Ag2 Mg1 Si1 Te4 (space group I4̄2m), point defect Al_Si | r²SCAN+rVV10 with HSE06 band edges | unpaired-electron count n_unp at a net charge of 0 1 | unpaired-electron count n_unp at a net charge of -1 0.00
ZrF₄ (zirconium(IV) fluoride) (space group P2₁/c), point defect O_F, Wyckoff position 4e at (0.01, 0.04, 0.71) | r²SCAN with HSE06 band edges | (+1/+2) double donor level above the valence band 1.02 eV | (+1/+2) double donor level below the conduction band 6.82 eV | (0/+1) donor level above the valence band 1.94 eV | (0/+1) donor level below the conduction band 5.90 eV | (-1/0) acceptor level above the valence band 3.53 eV | (-1/0) acceptor level below the conduction band 4.31 eV